{"compound": "SnGeC10", "space_group": "P3m1, #156", "method": "r2SCAN", "unit cell volume [Å³]": 109.5, "number of formula units Z": 1}
{"compound": "BaYFe2O5", "space_group": "Pmma", "method": "r2SCAN+U", "unit cell volume [Å³]": 234.7, "number of formula units Z": 2}
{"compound": "Mo2RhNi intermetallic", "space_group": "Pmmn, #59", "method": "MACE-MPA-0 (machine-learned potential)", "unit cell volume (Z = 2) [Å³]": 112.5, "volume per atom [Å³]": 14.06}
{"compound": "V3Mo2Ru intermetallic", "space_group": "Cmmm, #65", "method": "r2SCAN", "unit cell volume [Å³]": 335.0, "number of atoms in the cell": 24}
{"compound": "Rh", "space_group": "Fm-3m", "method": "PBE", "unit cell volume [Å³]": 56.62, "number of atoms in the cell": 4}
{"compound": "barium strontium oxide Ba3SrO3", "space_group": "R3m, #160", "method": "r2SCAN", "unit cell volume (hexagonal axes) [Å³]": 638.5, "number of formula units Z": 3, "volume per atom [Å³]": 30.40}
{"compound": "PtNi2CuAl6 intermetallic", "space_group": "P3m1, #156", "method": "EAM (force field)", "unit cell volume (Z = 1) [Å³]": 158.1, "volume per atom [Å³]": 15.81}
{"compound": "B2 PuS", "method": "PBEsol", "unit cell volume [Å³]": 37.91, "number of formula units Z": 1, "volume per atom [Å³]": 18.96}